DFT results

r²SCAN run on cubic YCo4Al (F-43m, cubic) finished: yttrium 4d occupation number per atom = 2.6, centre of gravity of the occupied Y 4d states with respect to the Fermi energy = -2.87 eV, cobalt 3d occupation number per atom = 7.8, centre of gravity of the occupied Co 3d states with respect to the Fermi energy = -2.65 eV, aluminum 3p occupation number per atom = 2.5, centre of gravity of the occupied Al 3p states with respect to the Fermi energy = -3.28 eV
HSE06 + SOC run on tetragonal PtAlTaO6 (P42nm, tetragonal), holes finished: maximum power factor divided by relaxation time at room temperature = 16 ×10¹⁰ W/(m K² s), maximum power factor divided by relaxation time at 600 K = 25 ×10¹⁰ W/(m K² s), maximum power factor divided by relaxation time at 900 K = 26 ×10¹⁰ W/(m K² s)
HSE run on Ra2SrCaBr8 (C2/m) finished: computed band gap = 5.09 eV
HSE run on hexagonal NaAuTe (P63/mmc, hexagonal) finished: computed energy gap including spin-orbit interaction = 0.00 eV
r²SCAN run on Al alloyed with Au (T = 400 K) finished: free energy of grain boundary segregation = -0.470 eV, strongest segregation energy = -0.527 eV, change in crystal volume due to one solute atom = 0.616 Å³
r²SCAN run on monoclinic V2WO8 (Cm, monoclinic) finished: NLO coefficient d_powder = 5.75 pm/V, maximum SHG coefficient d for parallel pump and harmonic polarizations = 9.03 pm/V, nonlinear optical Miller delta δ_M = 0.069 pm/V
PET-OMat-S (machine-learned potential) run on YScRuAg (P4mm) finished: mean atomic volume = 20.3 Å^3/atom
Boltzmann transport with scattering in proportion to the density of states (r2SCAN's bands fitted to HSE06's, with spin-orbit coupling) run on trigonal CaMg5Sb4 (P-3m1, trigonal), temperature: 900, bands: hse06 finished: thermopower of the undoped material at 900 K with DOS-proportional scattering = 155 uV/K
r2SCAN+U run on monoclinic CaCrP4O12 (C2/c, monoclinic) finished: avg. Bader vol. (Ca) = 11.9 Å³, avg. Bader vol. (Cr) = 10.3 Å³, avg. Bader vol. (P) = 2.9 Å³, avg. Bader vol. (O) = 16.6 Å³
r²SCAN run on hexagonal TiAuGa (P63/mmc, hexagonal) finished: elastic shear modulus = 55.3 GPa, tensile modulus = 146 GPa, Poisson's ratio σ = 0.32, ρ_calc = 10.6 g/cm3, bulk modulus = 130 GPa, A^U = 0.15
r²SCAN run on orthorhombic Cu3Al (Immm, orthorhombic) finished: copper 3d occupation number per atom = 9.7, centre of gravity of the occupied Cu 3d states with respect to the Fermi energy = -3.49 eV, aluminum 3p occupation number per atom = 2.8, centre of gravity of the occupied Al 3p states with respect to the Fermi energy = -4.08 eV
r²SCAN run on rhombohedral BaCu2Zn (R-3m, rhombohedral) (remark: metallic, and in good metals electrons carry most of the heat) finished: ratio of bulk modulus to shear modulus = 2.78, longitudinal sound velocity = 3.54 km s⁻¹, shear sound velocity = 1.75 km s⁻¹, mean sound velocity v_m = 1.96 km s⁻¹, θ_Debye = 208 K, amorphous limit of the lattice thermal conductivity = 0.49 W/(m K)
r²SCAN run on Zr2V12P7 (P-6) finished: Zr 4d PDOS at E_F (states/eV/Zr atom) = 0.47, V 3d PDOS at E_F (states/eV/V atom) = 0.72, P 3p PDOS at E_F (states/eV/P atom) = 0.076
r²SCAN run on trigonal Ba3Sb2 (P-3m1, trigonal) finished: lowest zone-center optical phonon frequency (negative if imaginary) = 59.90 cm^-1, orientation-averaged phonon thermal conductivity at room temperature = 1.033 W/(m K), basal-plane (⊥ c) lattice thermal conductivity at room temperature = 1.053 W/(m K), lattice thermal conductivity κ_L along c at room temperature = 0.993 W/(m K), isotropic average of the lattice thermal conductivity tensor at room temperature in the absence of isotopic disorder = 1.035 W/(m K)
r²SCAN run on rhombohedral NaTl(BH4)2 (R-3m, rhombohedral) finished: energy above the ground-state hull = 5 meV atom⁻¹, cohesive energy = 3.08 eV atom⁻¹, ρ_calc = 3.31 g/cm3, formation enthalpy with spin-orbit coupling = -0.214 eV atom⁻¹
r2SCAN+rVV10 run on monoclinic ordered Hf0.5Zr0.5Se0.5S2.5 (Pm, monoclinic), absolute temperature 600 K finished: grain-interior phonon thermal conductivity parallel to a at 100 nm grain size = 3.0 W/(m K), κ_L ∥ b (within one 100 nm grain) = 5.4 W/(m K), phonon thermal conductivity in the c direction inside one 100 nm grain = 0.45 W/(m K)
r2SCAN+rVV10 with HSE06 band edges run on Re(0001)/B-type pentoxide-type Nb2O5(100) interface finished: electron barrier height = 0.718 eV
PET-OMAD-S (machine-learned potential) run on orthorhombic In4N2AsSb (Pmm2, orthorhombic) finished: compression modulus = 75 GPa
r²SCAN run on orthorhombic Ca2Au2Hg3 (Cmmm, orthorhombic) finished: V_zz at the Ca nucleus = 0.71 ×10²¹ V/m², (V_xx − V_yy)/V_zz at the Ca site = 0.15, absolute value of the nuclear quadrupole coupling constant of calcium = 0.704 MHz, highest-frequency Ca NQR line = 0.151 MHz
r²SCAN run on orthorhombic ZrV5Mo6 (Immm, orthorhombic) finished: plasma frequency ω_p = 6.42 eV, rms Fermi velocity ⟨v_F²⟩^(1/2) = 5.55 ×10⁵ m/s, product of electrical resistivity ρ and carrier mean free path λ = 7.19 ×10⁻¹⁶ Ω m², minimum unscreened plasma frequency = 5.34 eV, largest intraband plasma frequency = 7.41 eV, ρ × λ (best axis) = 5.60 ×10⁻¹⁶ Ω m²
r²SCAN run on YNbRh2Bi2 (Pmn21) finished: r2SCAN band gap without spin-orbit coupling = 0.71 eV
DD-RSH-CAM run on α-KrF2 (I4/mmm), at 1.5 GPa finished: computed lowest direct bandgap = 8.741 eV
r2SCAN+rVV10 run on La3MgO (Cmmm) finished: V_zz at the Mg nucleus = 0.81 ×10²¹ V/m², (V_xx − V_yy)/V_zz at the Mg site = 0.43, absolute value of the nuclear quadrupole coupling constant of magnesium = 3.89 MHz, highest-frequency Mg NQR line = 1.13 MHz, V_zz at the O nucleus = -0.51 ×10²¹ V/m², (V_xx − V_yy)/V_zz at the O site = 0.02
HSE run on orthorhombic YFe2CmO6 (Pmc21, orthorhombic) finished: computed min. direct gap = 3.65 eV, computed energy gap including spin-orbit interaction = 3.18 eV
GGA-PBEsol run on tetragonal MnGaGe (P4/nmm, tetragonal), germanium-site platinum (Pt_Ge), 1-in-8 replacement finished: electronic DOS in a window of about ±0.4 eV centered on the Fermi energy = 0.492 states/eV per atom, spin polarisation near the Fermi level = -20.79 %, total magnetic moment per cell = 15.15 μ_B, highest spin magnetic moment among all atomic sites = 2.037 μ_B
r²SCAN run on tetragonal Ca2RhAu3Ge4 (P-4m2, tetragonal) finished: computed band gap = 0.00 eV
r2SCAN with hybrid band edges run on a-La0.8Zn0.2O1.4/GaN interface (remark: a learned potential made the glass; this method failed a lab check: barrier for electrons) finished: conduction-edge offset (La0.8Zn0.2O1.4 relative to GaN) = 1.428 eV
GGA-PBEsol run on tetragonal ordered Sn0.25Ge0.75 (I-42d, tetragonal), tin-site antimony (Sb_Sn), 1-in-8 replacement finished: substitutional energy = 0.52 eV
r²SCAN run on Cu2HgSiSeS3 (Cm), at 300 K finished: lattice thermal conductivity along the a axis = 1.6 W/(m K), LTC along the b-axis = 1.4 W/(m K), phonon thermal conductivity parallel to c = 1.1 W/(m K)
r²SCAN run on zincblende Si0.5Ge0.5 (remark: doubtful: two programs disagree under PBEsol) finished: total energy with respect to the P4322-ordered phase = 4.402 meV atom⁻¹
r2SCAN with HSE06 band edges run on Gd3Si5 on Si(001), with segregated Be (remark: this method failed its lab check; 4f levels left out) finished: electron barrier height = 0.35 eV, hole barrier height = 0.77 eV
r2SCAN+rVV10 run on amorphous Zr63Al37 oxide (remark: a learned potential made the glass; this method failed its lab check; its conductivities tend to be low) finished: AF thermal conductivity at 100 K = 0.483 W/(m K), AF thermal conductivity at 150 K = 0.707 W/(m K), AF thermal conductivity at 200 K = 0.874 W/(m K), AF thermal conductivity at 250 K = 0.995 W/(m K), AF thermal conductivity at 400 K = 1.19 W/(m K), AF thermal conductivity at 500 K = 1.25 W/(m K)